Computed values

zinc-blende aluminum nitride was studied in r2SCAN meta-GGA, where its frequency-pressure slope of the highest phonon mode equals 4.5 cm-1/GPa, its mode Grüneisen parameter γ of the highest optical phonon equals 1.43, its min. Grüneisen γ (modes ≥ 50 cm-1) equals 1.43 and its B0 equals 211 GPa. Measurements on AlN (hexagonal, P63mc) find a bulk modulus of 207.9 GPa.